First-principles data

compound  space group  system  method  remark  result
rhombohedral Co6Ni8Pt  R-3  -  DFT (r2SCAN)  -  plasma energy 5.93 eV; RMS Fermi velocity 3.86 ×10⁵ m/s; resistivity–mean free path product (ρλ) 7.17 ×10⁻¹⁶ Ω m²; lowest free-carrier plasma energy 4.86 eV; highest plasma frequency ωp in any direction 6.40 eV; resistivity–mean free path product along the best axis 5.90 ×10⁻¹⁶ Ω m²
monoclinic HfZrPd3  C2/m  -  DFT (r2SCAN)  -  ⟨q_Bader⟩(Hf) 1.62 e; ⟨q_Bader⟩(Zr) 1.55 e; ⟨q_Bader⟩(Pd) -1.06 e
monoclinic NaBi(SO4)2  P21/m  -  DFT (r2SCAN)  -  me* at 4° from the (100) plane normal 0.81 m_0; effective electron mass in the b direction 2.0 m_0; electron effective mass at 4° from the c axis 2.4 m_0
monoclinic Sr2CaWO6  -  point defect Li_Ca  r²SCAN with HSE06 band edges  -  zero-phonon transition energy for electron capture by the q = 0 defect 3.44 eV; lattice reorganization energy λ (e⁻ capture, initial q = 0) 1.41 eV; mean phonon energy ħω for electron capture at q = 0 47 meV; lower bound on the HR factor for electron capture at charge 0 29.7; classical barrier for nonradiative electron capture in the 0 charge state 0.74 eV; emission maximum assuming radiative electron capture by a center of charge 0 2.04 eV
orthorhombic RuCoAl  Cmcm  -0.8% biaxial strain in the (001) plane  PBEsol+DMFT  -  calculated Eg 0.00 eV
rhombohedral CmAlH6  R-3m  -  hybrid DFT (HSE06)  -  calculated Eg 3.02 eV
amorphous Ge32Sn11Se29Te28  -  -  r²SCAN+rVV10  a learned potential made the glass; this method failed its lab check; its conductivities tend to be low  thermal conductivity at 100 K from Allen-Feldman theory 0.148 W/(m·K); thermal conductivity at 150 K from Allen-Feldman theory 0.155 W/(m·K); thermal conductivity at 200 K from Allen-Feldman theory 0.158 W/(m·K); thermal conductivity at 250 K from Allen-Feldman theory 0.160 W/(m·K); thermal conductivity at 400 K from Allen-Feldman theory 0.161 W/(m·K); thermal conductivity at 500 K from Allen-Feldman theory 0.162 W/(m·K)
monoclinic Y6P3Se2S  C2/m  -  DFT (r2SCAN)  -  Y 4d partial density of states at the Fermi level per eV per Y atom 0.55; P 3p partial density of states at the Fermi level per eV per P atom 0.068; Se 4p partial density of states at the Fermi level per eV per Se atom 0.078; S 3p partial density of states at the Fermi level per eV per S atom 0.070
orthorhombic Ti2VReS8  Imm2  -  rVV10  -  B0 52 GPa
P41212 Ti5Si4(001) on Fm-3m LaP(100)  -  -  r²SCAN+rVV10 with HSE06 band edges  this method failed a lab check: a barrier's change between two metals on one substrate  Schottky barrier to the conduction band -0.461 eV; Schottky barrier to the valence band 0.535 eV
monoclinic NaTlBe2F6  C2/c  -  DFT (r2SCAN)  -  conduction-band density-of-states effective mass 0.81 m_0; NC (300 K) 1.8e+19 cm^-3; energy separation to the next conduction band 0.33 eV; hole effective mass 4.7 m_0; valence-band density-of-states effective mass 8.4 m_0; effective density of states for holes at room temperature 6.1e+20 cm^-3
rhombohedral KLaO2  R3m  -  hybrid DFT (HSE06)  -  calculated Eg 5.26 eV
orthorhombic TaV14Mo  Cmmm  -  DFT (r2SCAN)  -  mean Bader basin volume V_Bader of Ta 18.6 Å3; mean Bader basin volume V_Bader of V 13.2 Å3; mean Bader basin volume V_Bader of Mo 19.5 Å3
triclinic La2NI3  P-1  -  G0W0 with the Bethe-Salpeter equation (from r²SCAN)  -  calculated Eg^opt (G0W0+BSE) 3.97 eV; lowest G₀W₀-BSE excitation energy at Q = 0 3.99 eV; calculated electron–hole binding energy counted in the optical gap E_opt 0.49 eV
orthorhombic Tb4SiBr6  Pbam  -  r²SCAN+rVV10  -  fraction of daylight transmitted by a 10-nm-thick film 48 %; energy width ΔE of the hyperbolic window 1.04 eV; average interband dielectric loss factor ε″ over the 800–2500 nm band 0.70
orthorhombic Ca2Mg  Cmcm  -  DFT (r2SCAN)  -  real part ε1 of the complex permittivity for 633 nm light -6.8; imaginary relative permittivity (2nk) at 633 nm 7.9